{"compound": "BaCu₂Ge", "space_group": "C2/m, monoclinic", "method": "HISS", "electronic density of states near the Fermi level (within about 0.4 eV) [states/eV per atom]": 0.284}
{"compound": "Co2FeSi", "space_group": "Fm-3m", "system": "Cr substituting for Fe, 1 in 8", "method": "PBEsol", "electronic density of states near the Fermi level (within about 0.4 eV) [states/eV per atom]": 1.010, "spin polarisation near the Fermi level [%]": -58.49, "M_tot per cell [Bohr magnetons]": 42.22, "largest atomic spin magnetic moment [Bohr magnetons]": 2.763}
{"compound": "Au₅Cu₃", "space_group": "Cmmm, orthorhombic", "system": "neutral missing Cu atom (next to 10 Au and 2 Cu), 32 atoms/cell", "method": "r2SCAN+D4", "electronic density of states near the Fermi level (within about 0.4 eV) [states/eV per atom]": 0.276}
{"compound": "FeMgPdPt", "space_group": "Pmma, orthorhombic", "system": "Pmma chemical order, 75% hetero-pairs", "method": "r2SCAN", "electronic density of states near the Fermi level (within about 0.4 eV) [states/eV per atom]": 0.529, "spin polarisation near the Fermi level [%]": -57.86, "largest atomic spin magnetic moment [Bohr magnetons]": 3.371, "relative energy E_rel (reference: Pmmm ordering) [meV per atom]": -3.895}
{"compound": "Hf2SnSe4Te2", "space_group": "P3m1", "system": "Bi substituting for Hf (next to 6 Se), 1 in 8", "method": "r2SCAN", "electronic density of states near the Fermi level (within about 0.4 eV) [states/eV per atom]": 0.260}
{"compound": "CoFeMnNi₉", "space_group": "P4mm, tetragonal", "method": "WC", "electronic density of states near the Fermi level (within about 0.4 eV) [states/eV per atom]": 1.029, "spin polarisation near the Fermi level [%]": -52.80, "largest atomic spin magnetic moment [Bohr magnetons]": 3.298}
{"compound": "Ag₃Pt₅", "space_group": "Cmmm, orthorhombic", "system": "neutral missing Pt atom (site 3 of 3), 32 atoms/cell", "method": "PBEsol", "electronic density of states near the Fermi level (within about 0.4 eV) [states/eV per atom]": 0.847}
{"compound": "Al₃Ba₂Ge₄Mg", "space_group": "P4̄m2, tetragonal", "system": "neutral missing Ge atom (site 3 of 3), 30 atoms/cell", "method": "SCAN", "electronic density of states near the Fermi level (within about 0.4 eV) [states/eV per atom]": 0.310}
{"compound": "Cu11In9", "space_group": "P2/m", "method": "HSE06", "electronic density of states near the Fermi level (within about 0.4 eV) [states/eV per atom]": 0.219}
{"compound": "Se₃SiYb₄", "space_group": "Pmmm, orthorhombic", "method": "r2SCAN", "remark": "doubtful: the average over energy may be far from the value at the Fermi level itself, and can even change the other way", "electronic density of states near the Fermi level (within about 0.4 eV) [states/eV per atom]": 6.449}
{"compound": "N₄W₃Zr₃", "space_group": "C2, monoclinic", "system": "neutral antisite Zr on the W sublattice (site 2 of 2), 30 atoms/cell", "method": "r2SCAN", "electronic density of states near the Fermi level (within about 0.4 eV) [states/eV per atom]": 0.376}
{"compound": "HfTa2Rh3Zn6", "space_group": "Cmm2", "method": "HSE06", "electronic density of states near the Fermi level (within about 0.4 eV) [states/eV per atom]": 0.336}
{"compound": "Pd2CuSn2", "space_group": "C2/m", "method": "rev-vdW-DF2", "electronic density of states near the Fermi level (within about 0.4 eV) [states/eV per atom]": 0.291}
{"compound": "C₂WY", "space_group": "Pnma, orthorhombic", "method": "BEEF-vdW", "electronic density of states near the Fermi level (within about 0.4 eV) [states/eV per atom]": 0.330}